{"formula": "orthorhombic TaMoAs2 (tantalum molybdenum arsenide)", "sg": "Imm2, orthorhombic", "case": "under biaxial strain of -1% in the (100) plane", "xc": "PBEsol+DMFT", "electronic specific heat coefficient [mJ/(mol K²)]": 3.560}